Calculated properties

r2SCAN+rVV10 predicts that AgCl6Fr2Y in #225 has an E_hull of 0.0 meV per atom, a ρ_calc of 4.67 g cm⁻³ and a ΔEf with SOC of -2.213 eV per atom. r2SCAN+rVV10 predicts that Ag2SbSe2Te in #36 has a total DOS at the Fermi energy calculated with SOC of 0.43 per eV per atom. r2SCAN+rVV10 gives AgAl2CuTe4 in #82 a specific heat capacity at room temperature of 0.257 J/g·K. r2SCAN+rVV10 predicts that BaLaAuTe3 in P21/m has a magnitude of CQ(La) of 12.2 MHz and a highest nuclear quadrupole resonance frequency of lanthanum of 2.53 MHz. r2SCAN+U gives chromium vanadate-III an elastic compliance S11 at 0 K of 5.19 1/TPa, an elastic compliance S22 at 0 K of 8.68 1/TPa, an elastic compliance S33 at 0 K of 7.18 1/TPa, an elastic compliance S12 at 0 K of -2.61 1/TPa, an elastic compliance S13 at 0 K of -1.66 1/TPa and an elastic compliance S23 at 0 K of -1.32 1/TPa. PBEsol gives ordered Al2S2Se0.5Te0.5 in #12 a conduction-band effective mass of 0.36 m₀. PET-MAD-S 1.6 (machine-learned potential) gives AgAuCuTe4V in #16 a V/N of 29.6 A^3/atom. r2SCAN gives Cu3Ni in #47 a n(Ni 3d) per atom summed over filled states of 9.0, a nickel 3d band centre (filled states only, Fermi level at zero) of -1.37 eV, a n(Cu 3d) per atom summed over filled states of 9.8 and a copper 3d band centre (filled states only, Fermi level at zero) of -2.96 eV.